Calculated properties

* Br3 Cl6 Sb1 (P-1, no. 2): optB86b-vdW unit cell volume (Z = 2) 620.4 Å³
* PbMgSe2 (P-6m2): PBE+D3(BJ) conventional cell volume (Z = 2) 261.7 Å³, volume per atom 32.71 Å³